Simulation summary

When monoclinic PbRbTe₃Tl₃ (C2/m) is calculated with r2SCAN+rVV10, the unit cell volume is 1082 Å³ and the number of atoms in the cell is 32.
When YSc3Ge8 (C222) is calculated with PBEsol, the unit cell volume is 473.0 Å³, the number of formula units Z is 2 and the volume per atom is 19.71 Å³.